Calculations on ScAl3N4 (Cmmm, #65) with DFT (r2SCAN) yield a magnetic moment of 0.00 μB/formula unit.

With DFT (r2SCAN), we obtain for ZrCuSn (Pnma, #62) a magnetic moment of 0.00 μB/formula unit.

Calculations on LuNiB4 (I4/mmm, #139) with DFT (r2SCAN) yield a magnetic moment of 0.00 μB/formula unit.

Calculations on Cu8In4Al4AsTe15 (P1, #1) with HSEsol yield a magnetic moment of 0.00 μB/formula unit.

With DFT (r2SCAN), we obtain for Ti2Zn3Ge (Cmcm, #63) a magnetic moment of 0.00 μB/formula unit.

With DFT (r2SCAN), we obtain for ScV2O4 (R3m) (remark: the magnetic order is undecided) a magnetic moment of 2.00 μB/formula unit.

Calculations on LiMoCrAl5 (P4/mmm, #123) with DFT-PBEsol yield a magnetic moment of 0.00 μB/formula unit.

With DFT (LDA), we obtain for Ca2Ti2MnO8 (C2/m) (remark: another spin order may be lower) a magnetic moment of 3.00 μB/formula unit.

Calculations on Na3TeF (Pm-3m, #221) with r2SCAN+rVV10 yield a magnetic moment of 0.00 μB/formula unit.

With DFT (r2SCAN), we obtain for K2GeCl6 (P63mc, #186) a magnetic moment of 0.00 μB/formula unit.

Calculations on Sc4O4SeS2 (Amm2, #38) with DFT (r2SCAN) yield a magnetic moment of 0.00 μB/formula unit.

Calculations on La2EuS4 (I-42d, #122) with DFT (r2SCAN) yield a magnetic moment of 7.0 μB/formula unit.